Calculated properties

With r2SCAN+U, we obtain for Ca2CoMoO6 (space group P21/c) an overpotential for water oxidation to O₂ of 0.63 V, a ΔG_O* − ΔG_OH* of 1.86 eV, a ΔG(*OH) of 0.00 eV and an absolute deviation of the OH* → O* reaction free energy from 1.6 eV of 0.26 eV.